Computed values

Compound, Space group, System, Method, Strain energy Es [meV atom⁻¹], Average in-plane stress (tensile positive) [GPa]
TaP, I41md, -1.6% biaxial strain in the (001) plane, PBEsol, 10.34, -6.577